Simulation summary

| compound | symmetry | case | method | vacuum work function [eV] |
|---|---|---|---|---|
| Er5Mg24(211) slab | I-43m, cubic | top layer Mg, then 2 Mg and 2 Mg | DFT (r2SCAN) | 3.59 |